First-principles data

Ca2Pt3Cu [R-3m] / DFT (LDA) / volume of the unit cell (hexagonal axes): 310.1 Å³ / number of formula units Z: 3 / volume per atom: 17.23 Å³
Ni6InSb [P-6m2] / DFT-r2SCAN / cell volume: 100.2 Å³ / number of formula units Z: 1
Cs2LiFe(CN)6 [Fm-3m] / r2SCAN+rVV10 / unit cell volume: 1139 Å³ / number of atoms in the cell: 64 / volume per atom: 17.79 Å³
Hf5Cd4Al [P4/mmm] / DFT-PBEsol / unit-cell volume (10 atoms): 197.2 Å³
ordered Ba0.5Sr0.25Ca0.25 [P4mm] / WC / unit cell volume: 195.4 Å³ / number of atoms in the cell: 4
LuInNb2O8 [Cm] / DFT-PBEsol / unit-cell volume: 346.7 Å³ / number of formula units Z: 2 / volume per atom: 14.45 Å³
Fr5CuO2Te [P4/mmm] / DFT-r2SCAN / volume of the conventional unit cell: 362.1 Å³ / number of formula units Z: 1
Ca4Zn3Al [R-3m] / DFT-r2SCAN / conventional cell volume (hexagonal axes): 595.2 Å³ / number of formula units Z: 3
CaAg5Si [P4/mmm] / SevenNet-l3i5 (machine-learned potential) / cell volume V (Z = 1): 141.7 Å³
InGaSSe [P3m1] / HSE06+D3(BJ) / unit cell volume (4 atoms): 97.22 Å³
MgRu5 [C2] / DFT-r2SCAN / volume of the conventional unit cell (Z = 24): 2143 Å³
AgPO4 [C2/c] / r2SCAN+rVV10 / unit cell volume: 316.6 Å³ / number of formula units Z: 4